{"compound": "CsKPd", "space_group": "Pnma", "method": "PBE", "unit cell volume [Å³]": 496.9, "number of formula units Z": 4}